Calculated properties

crystal	symmetry	method	remark	result
MoReB4	P-6m2	r2SCAN meta-GGA	-	net moment per formula unit 0.00 μB
MnPtNi2	P4/mmm	DFT-LDA	-	magnetic moment 4.08 μB per formula unit
CrWCl6	Cm	r2SCAN meta-GGA	-	magnetic moment 0.00 μB/formula unit
Mg6Ni4Mn5O20	C2	r2SCAN+U	the magnetic order is undecided	total magnetic moment 7.0 μB per formula unit
CrSnO(BO3)	Pnma	r2SCAN+U	-	total magnetic moment per formula unit 0.00 μB
MnNiCu2	I-4m2	OFR2	-	magnetic moment 4.17 μB per formula unit
CsLuNiSe3	P21/m	r2SCAN+rVV10	-	total spin moment 0.00 μB/formula unit
KCuSe	P63/mmc	r2SCAN+rVV10	-	magnetic moment 0.00 μB per formula unit
CoTe	P63/mmc	r2SCAN meta-GGA	-	magnetic moment 0.00 μB/formula unit
Rh3V2O10	P21/c	r2SCAN+rVV10	the magnetic order is undecided	magnetic moment 0.98 μB per formula unit
CsLa2Br4Cl	P4/mbm	HSE06+D3	-	net magnetic moment 0.00 μB/formula unit
NaMnO2	I41/amd	r2SCANh	-	magnetic moment per formula unit 0.00 μB
Fe2Co7Ni3	Cm	WC	another spin order may be lower	total magnetic moment 18.29 μB/formula unit
CaCuTeO5	C2/c	r2SCAN+U	-	total spin moment per formula unit 0.00 μB
Ca3Ni7Si4	Pnnm	DFT (PBE)	-	total spin moment per formula unit 0.00 μB
MgV2O6·2H2O	C2/m	r2SCAN+rVV10	-	magnetic moment per formula unit 0.00 μB
CuFePt2F12	P-1	AM05	another spin order may be lower	magnetic moment 5.00 μB per formula unit
ilmenite MgSnO3	-	r2SCAN meta-GGA	-	magnetic moment per formula unit 0.00 μB
FeGe2	I4/mcm	DFT (PBEsol)	other calculations of this phase find no net moment	total spin moment 1.06 μB per formula unit
CuBeF4	P21/c	r2SCAN+U+rVV10	the magnetic order is undecided	magnetic moment per formula unit 0.00 μB
InTeI	P21/c	r2SCAN+rVV10	-	net magnetic moment 0.00 μB/formula unit
Ba7V4O17	R-3m	r2SCAN meta-GGA	-	net magnetic moment 0.00 μB/formula unit
SbAs	Pbam	r2SCAN+rVV10	-	total magnetic moment 0.00 μB/formula unit
Cs2Ni3HfTe6	R-3m	r2SCAN meta-GGA	-	net magnetisation 0.00 μB per formula unit
BaLa2O4	Fd-3m	HSE06 hybrid DFT	-	magnetic moment 0.00 μB per formula unit
Sr2Cd6Sn3	P-62m	DFT (PBEsol)	-	magnetic moment 0.00 μB/formula unit
Rb3Cd2MnF9	P-3m1	r2SCAN+U	-	net magnetisation 0.00 μB per formula unit
LaCo3Al2	P6/mmm	r2SCAN meta-GGA	another spin order may be lower	total spin moment 3.36 μB per formula unit
Nb7B4C4	Immm	r2SCAN meta-GGA	-	total magnetic moment per formula unit 0.00 μB
PtGa	Pnma	r2SCAN meta-GGA	-	total magnetic moment 0.00 μB/formula unit
Sc5Tl3	P63/mcm	r2SCAN meta-GGA	-	magnetic moment per formula unit 0.00 μB
NbNi7	Fm-3m	TM	doubtful; another spin order may be lower	magnetic moment 1.95 μB/formula unit